Simulation summary

Ag2ZnSiSe4 (space group I-4)
functional: HSE06 with spin-orbit coupling where it matters, averaged at 300 K, over all directions
mean hole mass in HSE06: 0.96 mₑ

cubic pyrochlore Ca2Nb2O7
functional: HSE06 with spin-orbit coupling where it matters, averaged at 300 K, over all directions
mean hole mass in HSE06: 2.83 mₑ

ScHS (space group P-6m2), carriers: holes
functional: HSE06 with spin-orbit coupling where it matters, averaged at 300 K, over all directions
mean hole mass in HSE06: 0.17 mₑ

Tl2LaBr5 (space group Pnma), carriers: holes
functional: HSE06 with spin-orbit coupling where it matters, averaged at 300 K
mean hole mass in HSE06: 0.58 mₑ

HgZn4S5 (space group I-4)
functional: HSE06 with spin-orbit coupling where it matters, averaged at 300 K, over all directions
mean hole mass in HSE06: 0.87 mₑ

NaLiCa4Sb2O2 (space group I4/mmm), carriers: both
functional: HSE06 with spin-orbit coupling where it matters, averaged at 300 K, over all directions
mean hole mass in HSE06: 0.19 mₑ

InGaS3 (space group P61)
functional: HSE06 with spin-orbit coupling where it matters, averaged at 300 K, over all directions
mean hole mass in HSE06: 3.03 mₑ